Calculations on LaY4Pd5 (space group P4/mmm, #123) with r²SCAN yield a CIE L* of 75, an a* value of 5, a CIE b* of 12 and a CIELAB chroma C* of 12.

With HSEsol+SOC, we obtain for the (11-20) RbMgIrCl6 surface (space group P312, #149) (12.5 Å thin film) a surface ionization potential of 7.01 eV.

Calculations on Zn2Sn2AsBiSb2 (space group C2, #5) with PET-MAD-S 1.6 (machine-learned potential) yield a lowest zone-centre optic mode frequency (negative when imaginary) of 53.50 cm^-1.

Calculations on TiFeCoZn (space group Pmmm) with r²SCAN yield an electron occupation of the 3d subshell per zinc atom of 9.9 and an occupied Zn 3d band centre relative to E_F of -7.30 eV.

With r²SCAN, we obtain for NbIrZn2 (space group Pmmn, #59) an interband contribution to ε_2 at 3 eV of 18 and an interband contribution to ε_2 at 5 eV of 13.

With r²SCAN, we obtain for Li4PoTe (space group P4/mmm) a maximum zone-centre phonon frequency ω_max of the modelled cell of 390.4 cm^-1 and a mixing energy relative to Li2Po and Li2Te in the Fm-3m structure of 2.127 meV per atom.

With r2SCAN+rVV10, we obtain for La4PNTe2 (space group P2/m) an electron occupation of the 2p subshell per nitrogen atom of 4.0, an occupied N 2p band centre relative to E_F of -2.59 eV, an electron occupation of the 5s subshell per tellurium atom of 1.6, an occupied Te 5s band centre relative to E_F of -11.49 eV, an electron occupation of the 5p subshell per tellurium atom of 4.4 and an occupied Te 5p band centre relative to E_F of -3.18 eV.

Calculations on TiTaIrPt (space group I-4m2, #119) with r²SCAN yield an electron occupation of the 5d subshell per platinum atom of 8.8 and an occupied Pt 5d band centre relative to E_F of -4.39 eV.